We ran Boltzmann equation in the hybrid HSE06 on MgFeCrO4 (P4122, No. 91) (temperature: 300) (remark: without scattering by spins) and found that its average κL at room temperature (HSE06, BTE) is 33.90 W m-1 K-1, its HSE06 lattice thermal conductivity along the least conductive direction at room temperature is 33.12 W m-1 K-1 and its κL,max/κL,min at room temperature (HSE06, BTE) is 1.07.